First-principles data

At the r2SCAN's bands fitted to HSE06's (with spin-orbit coupling) level, ordered Cd0.125Zn0.875Se in F-43m, #216 shows an electronic band gap used (HSE06 hybrid functional, spin-orbit effects included) of 2.10 eV.